Calculated properties

Calculations on Y$_3$Rh$_9$Sn$_3$Ge$_2$ in P$\bar{6}$2m with r²SCAN yield a n(Y 4d) per atom summed over filled states of 2.0, an occupied Y 4d band centre relative to E$_F$ of -2.89 eV, a n(Rh 4d) per atom summed over filled states of 8.4, an occupied Rh 4d band centre relative to E$_F$ of -2.66 eV, a n(Sn 5s) per atom summed over filled states of 1.3 and an occupied Sn 5s band centre relative to E$_F$ of -8.49 eV.
With rev-vdW-DF2, we obtain for 6R-PbI$_2$ a wavenumber of the lowest-lying optical phonon at the Brillouin zone centre (negative if imaginary) of 60.59 1/cm, a lattice thermal conductivity (κ$_{xx}$ + κ$_{yy}$ + κ$_{zz}$)/3 at room temperature of 0.865 W m⁻¹ K⁻¹, a lattice thermal conductivity perpendicular to the c axis at room temperature of 1.052 W m⁻¹ K⁻¹, a lattice contribution to the c-axis thermal conductivity at room temperature of 0.490 W m⁻¹ K⁻¹ and an average κ$_L$ at room temperature (isotopically pure) of 0.865 W m⁻¹ K⁻¹.
Calculations on Rb$_5$AuO$_2$S in P4/mmm with r²SCAN+rVV10 yield a basal-plane hole effective mass of 2.0 mₑ and a c-axis hole effective mass of 11 mₑ.
With r²SCAN, we obtain for C on B's site in BN in F-43m a (+/-) transition level above the valence band of 4.53 eV.
With r²SCAN, we obtain for Au5In2Sn2 in C2/m a single-crystal elastic constant C44 of 4.3 GPa, a single-crystal elastic constant C55 of 16.8 GPa, a single-crystal elastic constant C66 of 18.5 GPa, a single-crystal elastic constant C15 of -5.7 GPa, a single-crystal elastic constant C25 of 3.2 GPa and a single-crystal elastic constant C35 of 4.6 GPa.
With r²SCAN+rVV10 with HSE06 band edges, we obtain for Y on Sb's site in orthorhombic Sb2Se3 in Pnma (site 4c at 0.03 0.25 0.17, in the growth that favours it most) (remark: further charges may be stable) a formation energy in the +2 charge state with the Fermi level at the valence band maximum of -0.26 eV, a formation energy in the +1 charge state with the Fermi level at the valence band maximum of 0.25 eV and a formation energy in the 0 charge state with the Fermi level at the valence band maximum of 0.22 eV.
With r²SCAN+rVV10, we obtain for Zn$_2$PN$_3$ in Cmc2$_1$ a compression modulus of 200 GPa.
With r²SCAN+rVV10, we obtain for bcc Cr(100) grown on rhombohedral InSe(0001) a minimum interfacial distance of 2.49 Å and an interfacial dipole of -1.49 eV.
With r²SCAN, we obtain for Fr$_4$KLiGa$_2$F$_{12}$ in R$\bar{3}$m a shortest Ga–F distance of 1.88 Å, a shortest Li–F distance of 2.03 Å, a shortest K–F distance of 2.60 Å and a shortest Fr–F distance of 3.19 Å.
Calculations on Cmc21 Si2N2O(110) on R-3c RhF3(01-12) with r²SCAN+rVV10 yield a work per unit area to separate the interface into two free surfaces of 2.10 J m⁻², a minimum interfacial distance of 1.75 Å and an interfacial dipole of -1.30 eV.
Calculations on VRh$_2$Pt$_6$ in C2/m with r²SCAN yield a spontaneous magnetization of 0.11 T and a spin polarization of the density of states at the Fermi level of -12 %.
Calculations on Cd$_5$TeS$_4$ in I$\bar{4}$m2 with r²SCAN+rVV10 and r²SCAN (remark: signs depend on the cell's orientation) yield a d$_{15}$ of -11.4 pC/N and a d$_{31}$ of -5.8 pC/N.
Calculations on YRhSn in P-62m with PBEsol + spin-orbit coupling yield an a-axis resistivity at room temperature of 81 μΩ·cm and an electrical resistivity along the c axis at room temperature of 45 μΩ·cm.
With r²SCAN, we obtain for HgZnS$_2$ in Pna2$_1$ (remark: signs depend on the cell's orientation) an ionic contribution to the Pockels coefficient r$_{33}$ of 4.09 pm/V, an ionic contribution to the Pockels coefficient r$_{23}$ of -2.97 pm/V, an ionic contribution to the Pockels coefficient r$_{51}$ of -2.05 pm/V, an ionic contribution to the Pockels coefficient r$_{42}$ of -1.48 pm/V and an ionic contribution to the Pockels coefficient r$_{13}$ of -1.39 pm/V.
Calculations on Ga$_3$AlSb$_4$ in P$\bar{4}$3m with r²SCAN+rVV10 yield an electron DOS effective mass of 0.35 mₑ, a 300 K effective density of conduction-band states N$_C$ of 5.2e+18 cm^-3, an energy separation between the two lowest conduction bands of 0.00 eV, a hole mass of 0.30 mₑ, a hole density-of-states effective mass of 1.0 mₑ and a 300 K effective density of valence-band states N$_V$ of 2.7e+19 cm^-3.
With PBEsol, we obtain for CrPt$_5$ in P$\bar{6}$2m an average volume per atom of 15 Å3/atom.
With r²SCAN+U, we obtain for NaPbCrF$_6$ in P$\bar{3}$1c a m(Cr) of 2.41 μB.
Calculations on amorphous germanium-tellurium-selenium (35 at.% Ge, 46 at.% Te and 19 at.% Se) with r²SCAN+rVV10 (remark: a learned potential made the glass) yield an electronic dielectric constant of 12.7 and an ε(0) of 21.8.
Calculations on rock-salt LaN with rSCAN (remark: doubtful: it includes the strain energy of another functional's geometry) yield an energy difference ΔE with respect to the wurtzite phase of -14.59 meV/atom.
Calculations on electrons in Bi2TeO6 in Cmce with r²SCAN + spin-orbit coupling yield a peak relaxation-time-normalized power factor at 600 K with S at least 100 μV K⁻¹ in absolute value of 7.1 ×10¹⁰ W/(m K² s) and a peak relaxation-time-normalized power factor at 900 K with S at least 100 μV K⁻¹ in absolute value of 14 ×10¹⁰ W/(m K² s).
Calculations on NaLuO$_2$ in R$\bar{3}$m (temperature: 300) with HSE06 yield a HSE06 κ$_{ph}$(300 K) along the crystallographic c axis from the Peierls–Boltzmann equation of 4.34 W m⁻¹ K⁻¹.
With r²SCAN+U, we obtain for Pb$_2$CoTeO$_6$ in R$\bar{3}$ a Néel temperature T$_N$ of 13 K, a mean-field critical temperature of 31 K, a Weiss temperature θ$_W$ of -78 K, a width of the magnon spectrum of 9.8 meV, a maximum spin-wave velocity of 5.9 km s⁻¹ and a minimum spin-wave velocity of 0.89 km s⁻¹. As measured, Pb2CoTeO6 (hexagonal perovskite) has a Néel temperature of 16 K.
Calculations on Co$_5$Ni$_2$(100) surface in C2/m (Co-terminated, with Ni, Co and Co beneath) with r²SCAN yield a work function of 4.3 eV.
With r²SCAN+rVV10, we obtain for FrRbAt$_2$ in R$\bar{3}$m a convex hull distance ΔE$_{hull}$ of 32 meV/atom, a theoretical density of 5.26 g/cm³ and a formation energy with SOC of -1.400 eV/atom.